Simulation summary

We ran OFR2 on cadmium orthogermanate in I-42m, no. 121 and found that its conduction-band effective mass is 0.24 m_e. Measurements on Cd2GeO4 (amorphous) find an electron mass of 0.33 m_e.
We ran LAK on double perovskite MoMgBa2O6 and found that its conduction-band effective mass is 1.16 m_e.